{"compound": "intermetallic ZrNi2Sn", "space_group": "Fm-3m, #225", "method": "BEEF-vdW", "volume of the unit cell [Å³]": 254.2, "number of atoms in the cell": 16}
{"compound": "rutile VO2", "method": "DFT (PBE)", "volume of the unit cell (Z = 2) [Å³]": 59.63}
{"compound": "Be6Te5S", "space_group": "Cm, #8", "method": "DFT (PBEsol)", "volume of the unit cell [Å³]": 494.9, "number of atoms in the cell": 24}
{"compound": "CoW2Ge3Si3", "space_group": "I4mm, #107", "method": "DFT (PBEsol)", "volume of the unit cell (Z = 2) [Å³]": 244.7}
{"compound": "lanthanum molybdenum carbide (LaMo4C4)", "space_group": "I4/m, #87", "method": "r2SCAN meta-GGA", "volume of the unit cell (Z = 2) [Å³]": 238.7, "volume per atom [Å³]": 13.26}
{"compound": "iron copper oxide (Fe11CuO16)", "space_group": "C2, #5", "method": "PBE+U", "volume of the unit cell [Å³]": 630.6, "number of formula units Z": 2}
{"compound": "sodium potassium scandium fluoride (Na2KScF6)", "space_group": "Fm-3m, #225", "method": "PET-MAD-S 1.6 (machine-learned potential)", "volume of the unit cell [Å³]": 695.4, "number of formula units Z": 4}
{"compound": "Ca4AgO5", "space_group": "I4/m", "method": "r2SCAN meta-GGA", "volume of the unit cell [Å³]": 272.2, "number of formula units Z": 2}
{"compound": "SrMgAg", "space_group": "Pnma", "method": "r2SCAN meta-GGA", "volume of the unit cell (12 atoms) [Å³]": 334.1}
{"compound": "B2 CoAl", "space_group": "Pm-3m, #221", "method": "r2SCAN meta-GGA", "volume of the unit cell (2 atoms) [Å³]": 22.50}
{"compound": "Pt5Pd", "space_group": "P2/m", "method": "r2SCAN meta-GGA", "volume of the unit cell [Å³]": 92.35, "number of formula units Z": 1}
{"compound": "yttrium silver palladium oxide (YAg3PdO4)", "space_group": "R3, #146", "method": "r2SCAN meta-GGA", "volume of the unit cell (hexagonal axes) [Å³]": 1268, "number of formula units Z": 9, "volume per atom [Å³]": 15.65}
{"compound": "Ba3SrN4Br2", "space_group": "P1, #1", "method": "DFT (PBEsol)", "volume of the unit cell [Å³]": 229.9, "number of atoms in the cell": 10}
{"compound": "aluminum gallium vanadium oxide (AlGaV2O8)", "space_group": "C2/m, #12", "method": "PET-OMAD-S (machine-learned potential)", "volume of the unit cell [Å³]": 267.4, "number of formula units Z": 2, "volume per atom [Å³]": 11.14}
{"compound": "cotunnite-type SrH2", "space_group": "Pnma", "method": "vdW-DF-C09", "volume of the unit cell [Å³]": 173.2, "number of formula units Z": 4}
{"compound": "perovskite KCoF3", "space_group": "Pm-3m, #221", "method": "r²SCANh", "volume of the unit cell (Z = 1) [Å³]": 66.35, "volume per atom [Å³]": 13.27}